Simulation summary

AgNa4F5 in Immm, Ag vacancy
functional: r²SCAN with HSE06 band edges
remark: further charges may be stable; Its formation energy is below zero at every Fermi level, so either the crystal takes up this defect in bulk, or a competing phase that would limit it isn't listed
E(-/0) - E_VBM: 1.96 eV
E_CBM - E(-/0): 1.72 eV

Ta6Mo in R-3m
functional: r2SCAN meta-GGA
real dielectric function ε1(633 nm): -0.57
imaginary relative permittivity (2nk) at 633 nm: 13

orpiment (As2S3), temp. 300 K
functional: r²SCAN+rVV10
phonon frequency below which 50% of the heat is carried for a grain size of 100 nm: 55 cm⁻¹
phonon frequency below which 90% of the heat is carried for a grain size of 100 nm: 118 cm⁻¹

Si33C31 in P3m1
functional: r2SCAN meta-GGA
volume per atom: 10.5 A^3/atom

(BixGa1−x)2Te3 (x = 0.7335) in R-3m, random mixed crystal
functional: r²SCAN+rVV10
remark: The cell didn't keep the structure that is given, since its atoms moved up to 1.1 Å from their sites, so its values are those of a distorted form
volume per atom: 34.4 A^3/atom

Ga4Zn7Y3 in C2/m
functional: r2SCAN meta-GGA
reflectance at 450 nm: 57 %
reflectance at 550 nm: 58 %
reflectance at 633 nm: 61 %
reflectance at 650 nm: 61 %

AlAsO3 in R-3, temp. 300 K
functional: r²SCAN+rVV10
median mean free path of heat-carrying phonons: 160 nm
median group velocity vg of the heat carriers: 4.7 km s⁻¹
median phonon lifetime (heat-carrying modes): 27 ps

glassy O0.6667Hf0.3333, Fe interstitial, site-averaged
functional: HSE06 hybrid DFT
remark: this method failed its lab check; a learned potential made the glass
E_CBM - E(3+/4+): 5.15 eV
E(2+/3+) - E_VBM: 1.94 eV
E_CBM - E(2+/3+): 3.71 eV
E(+/2+) - E_VBM: 3.98 eV
E_CBM - E(+/2+): 1.68 eV

Pt5Ni5V2 in C2/m
functional: r2SCAN meta-GGA
slope of ln(magnetic moment) vs. ln(volume): 8.97
bulk modulus (K): 222 GPa

MgMn2B2O6 in R-3
functional: r²SCAN+U
Neel temperature: 104 K
magnetic transition temperature (MFA): 280 K
Curie-Weiss temperature θCW: -302 K
total magnon bandwidth W_mag: 28 meV
maximum magnon velocity v_max: 9.3 km s⁻¹

Cs2Pd3P4O14 in Cmc21
functional: r2SCAN meta-GGA
n-type DOS effective mass: 9.5 m_0
Nc at room temperature: 7.3e+20 cm^-3
ΔE to next CB: 0.00 eV
effective mass (holes): 11 m_0
valence band DOS mass: 8.8 m_0
valence band effective density of states Nv at room temperature: 6.6e+20 cm^-3

GaZnCaSr in F-43m
functional: OFR2
DOS near EF (about ±0.2 eV): 0.615 states/eV per atom